formula, symmetry, system, method, remark, result
Bi4Ca2HfY, P2/m, -, r2SCAN+rVV10, -, bandgap calculated with spin–orbit coupling (SOC) 0.00 eV
InNb3(PO4)6, R3, -, r2SCAN, without LO-TO splitting, top zone-centre optical mode 1285 1/cm
GeNa5P3, P21/c, at a temperature of 300 K, r2SCAN, -, a-axis lattice thermal conductivity of a single 100 nm grain 0.90 W/mK; b-axis lattice thermal conductivity of a single 100 nm grain 0.73 W/mK; lattice thermal conductivity along the c axis within a single 100 nm grain 0.81 W/mK
In2Se5, I4/m, -, r2SCAN+rVV10, -, one-dimensional rms displacement of In atoms at 298 K 0.132 angstrom; one-dimensional rms displacement of Se atoms at 298 K 0.123 angstrom
Ta0.6Ho0.4O2.1/4H-SiC interface, -, -, r2SCAN with hybrid band edges, a learned potential made the glass; 4f levels left out, hole injection barrier 2.368 eV
pyrochlore scandium disilicate, -, hole-type charge carriers, r2SCAN + spin-orbit coupling, -, Seebeck coefficient α for a doping density of 1e+18/cm³ at 900 K 849 uV/K; Seebeck coefficient α for a doping density of 1e+19/cm³ at 900 K 651 uV/K; Seebeck coefficient α for a doping density of 1e+20/cm³ at 900 K 452 uV/K; Seebeck coefficient α for a doping density of 1e+21/cm³ at 900 K 253 uV/K
CPbSc3, Pm-3m, -, r2SCAN, -, C11 225 GPa; C12 43.5 GPa; C44 79.3 GPa
F2OSn2, P21/m, -, r2SCAN+rVV10, -, hydrostatic pressure coefficient of the energy gap -465 meV/GPa; calculated change in band gap per unit volumetric strain 5.39 eV; calculated V(∂Eg^dir/∂V) 2.60 eV; bulk modulus under hydrostatic loading 11.6 GPa